First-principles data

When AsCaNiO₅ (No. 19) is calculated with r2SCAN+U, the Vzz(Ca) is -4.15 ×10²¹ V/m², the Ca quadrupolar asymmetry parameter ηQ is 0.36, the Ca NQCC (absolute value) is 4.10 MHz, the highest Ca NQR frequency is 0.867 MHz, the Vzz(Ni) is -2.96 ×10²¹ V/m² and the Ni quadrupolar asymmetry parameter ηQ is 0.57.
We ran LDA on CsFeH₄Rb (No. 119) and found that its mean atomic volume is 20 Å^3/atom.
When mobile electrons in pyrochlore La₂O₇Ti₂ (No. 227) is calculated with HSE06 + spin-orbit coupling, the peak relaxation-time-normalized power factor at 300 K is 10 ×10¹⁰ W/(m K² s), the peak relaxation-time-normalized power factor at 600 K is 29 ×10¹⁰ W/(m K² s) and the peak relaxation-time-normalized power factor at 900 K is 39 ×10¹⁰ W/(m K² s).
We ran r²SCAN on ordered Mg₀.₅Zn₀.₅Pt (No. 123) and found that its reflectance at a wavelength of 450 nm is 52 %, its reflectance at a wavelength of 550 nm is 58 %, its reflectance at a wavelength of 633 nm is 60 % and its reflectance at a wavelength of 650 nm is 61 %.
We ran r²SCAN on CuEuSb (No. 194) and found that its unscreened intraband plasma energy is 1.55 eV, its lowest of the three principal unscreened plasma energies is 0.83 eV, its energy of the lowest-lying plasmon is 12.86 eV, its solar absorptance αs (opaque) is 60 %, its luminous transmittance of a 10 nm thick film is 20 % and its hyperbolic window width is 0.00 eV.
We ran r2SCAN+rVV10 on ordered TlI₀.₆Br₀.₄ (No. 12) and found that its effective mass mn* for electrons 15° away from [101̄] is 0.35 mₑ and its effective electron mass m*e (⊥ to that direction) is 0.32 mₑ.
We ran r²SCAN on BaMnO₃ (No. 187) and found that its largest altermagnetic band splitting is 0.05 eV, its average altermagnetic spin splitting is 0.006 eV and its energy of the lowest non-altermagnetic order relative to the lowest altermagnetic order is 5.0 meV per magnetic atom.
When BaIrCuGa (R3m) is calculated with r²SCAN, the elastic constant C11 is 145 GPa, the elastic constant C12 is 82.7 GPa, the elastic constant C13 is 29.3 GPa, the elastic constant C33 is 104 GPa, the elastic constant C44 is 11.4 GPa and the elastic constant C14 is 0.5 GPa.